First-principles data

Formula & Symmetry & Method & Remark & Total spin moment [μB/formula unit] \\
\hline
orthorhombic LiCdAsO$_4$ & Pnma, no. 62 & r²SCAN+rVV10 & - & 0.00 \\
orthorhombic CsRbAu$_2$ & Pmmn, no. 59 & GGA-PBE & - & 0.00 \\
tetragonal Fe$_4$RuRh$_{15}$ & P4/mmm, no. 123 & r²SCAN & - & 0.00 \\
K2SrMnF6 & P21/c & r²SCAN+U & - & 5.0 \\
CrFePt3Ni3 & P-4m2, #115 & MS2 & another spin order may be lower & 9.23 \\
Na5AgTe3 & P3m1 & GGA-PBEsol & - & 0.00 \\
monoclinic Na$_4$SrFe$_3$(PO$_4$)$_4$ & Pm, no. 6 & r²SCAN+U & the magnetic order is undecided & 4.00 \\
rhombohedral CaMnC$_2$O$_6$ & R$\bar{3}$, no. 148 & AM05+U & other calculations of this phase find no net moment & 5.0 \\